celsian (Al2BaSi2O8) by DFT-r2SCAN → unit cell volume (Z = 8) 1480 Å³
orthorhombic NiTaSi4 (space group F222) by DFT-PBE → cell volume V 334.4 Å³, number of atoms in the cell 24
tetragonal B2Sc3N4P (space group I-4m2) by DFT-r2SCAN → unit cell volume (20 atoms) 241.7 Å³
hexagonal Cu4K2Te3 (space group P-62m) by r²SCAN+rVV10 → unit-cell volume (9 atoms) 257.9 Å³
trigonal SnTi2Sr3O9 (space group P-3m1) by r²SCAN+D3(BJ)-ATM → unit cell volume (15 atoms) 184.9 Å³
siderite (FeCO3) (space group R-3c) by PET-OMat-S (machine-learned potential) → unit cell volume (hexagonal axes, Z = 6) 305.9 Å³
SiGe (space group P63mc) by PET-MAD-S 1.6 (machine-learned potential) → conventional cell volume 171.3 Å³, number of atoms in the cell 8
rhombohedral Rh4TiScLi2 (space group R-3m) by PET-OMat-S (machine-learned potential) → cell volume V (hexagonal axes) 340.4 Å³, number of formula units Z 3
rhombohedral ordered Ge0.2Si0.8 (space group R-3m) by GFN1-xTB (tight binding) → conventional cell volume (hexagonal axes, 30 atoms) 672.3 Å³
monoclinic HfMgAg2O4 (space group C2/c) by DFT-PBE → volume of the conventional unit cell (32 atoms) 446.7 Å³
monoclinic ordered Ga0.5Al0.5As (space group Cm) by PET-MAD-S 1.6 (machine-learned potential) → cell volume (16 atoms) 365.9 Å³
orthorhombic SnMoSe4 (space group Pmmn) by r²SCAN+rVV10 → conventional cell volume 284.6 Å³, number of formula units Z 2
MgNbFe2 (space group Fm-3m) by DFT-PBEsol → cell volume (Z = 4) 211.1 Å³
orthorhombic CsBrF2 (space group Pnnm) by DFT-r2SCAN → unit cell volume 222.4 Å³, number of atoms in the cell 8, volume per atom 27.80 Å³
hexagonal Ag2B (space group P63/mmc) by DFT-r2SCAN → unit cell volume 85.49 Å³, number of formula units Z 2
tetragonal Mn2Cs3Br7 (space group I4/mmm) by r²SCAN+U+rVV10 → conventional cell volume (Z = 2) 817.4 Å³
cubic InAlNi (space group F-43m) by DFT-r2SCAN → unit cell volume 207.0 Å³, number of formula units Z 4
NiAgCo3 (space group Cm) by MACE-MPA-0 (machine-learned potential) → volume of the conventional unit cell 124.1 Å³, number of atoms in the cell 10, volume per atom 12.41 Å³
monoclinic LaSr2KTe4 (space group P2/m) by r²SCAN+rVV10 → cell volume 296.6 Å³, number of formula units Z 1, volume per atom 37.08 Å³
orthorhombic Pt2Ru (space group Immm) by DFT-r2SCAN → conventional cell volume (6 atoms) 88.62 Å³
trigonal WMoCV (space group P3m1) by DFT-PBEsol → conventional cell volume 51.09 Å³, number of formula units Z 1
orthorhombic Nb6SiC2N3 (space group Amm2) by PET-MAD-S 1.6 (machine-learned potential) → volume of the unit cell 290.7 Å³, number of atoms in the cell 24
cubic AgTlCs2Cl6 (space group Fm-3m) by r²SCAN+rVV10 → volume of the unit cell 1162 Å³, number of formula units Z 4, volume per atom 29.04 Å³
tetragonal ScNiTeO6 (space group P42nm) by r²SCAN+U → unit cell volume (18 atoms) 198.9 Å³